We ran r2SCAN+rVV10 on Nd3Te4 in I-43d and found that its transverse contraction ratio is 0.36, its crystal density is 7.30 g/cm3 and its bulk modulus of elasticity is 63.0 GPa. As measured, it has a density of 7.41 g/cm³ (cubic, theoretical density).